Crystal; Symmetry; Theory; Result
kesterite-type copper zinc tin selenide; -; PBEsol+D3(BJ); unit cell volume (Z = 2) 351.9 Å³
Sc2AlInN4; Pmm2, No. 25; r²SCAN+rVV10; unit cell volume (8 atoms) 88.03 Å³
ScZr2Co; Pnma, No. 62; DFT-r2SCAN; unit cell volume (16 atoms) 323.2 Å³
CuBS2; I-42d, No. 122; DFT-r2SCAN; unit cell volume (16 atoms) 225.0 Å³
Mg2Rh3Ge; P-3m1; DFT-PBEsol; unit cell volume (6 atoms) 83.58 Å³
InGaTe2; P-6m2, No. 187; PBE+D3; "unit cell volume 271.5 Å³; number of atoms in the cell 8; volume per atom 33.93 Å³"
Ni2Ga3; P-3m1, No. 164; SevenNet-0 (machine-learned potential); "unit cell volume 70.56 Å³; number of formula units Z 1"
KCuNpCl6; P-31c, No. 163; r²SCAN+U+rVV10; unit cell volume (Z = 2) 513.9 Å³